Computed values

With r²SCAN+rVV10, we obtain for monoclinic SnCa2SrTe4 [#10] a bulk modulus K of 41 GPa.
With r²SCAN+rVV10, we obtain for C16H15FN2Pd [C2/c] a mean Bader atomic volume of nitrogen of 12.9 Å³, a mean Bader atomic volume of hydrogen of 6.2 Å³, a mean Bader atomic volume of palladium of 18.4 Å³, a mean Bader atomic volume of carbon of 11.3 Å³ and a mean Bader atomic volume of fluorine of 15.8 Å³.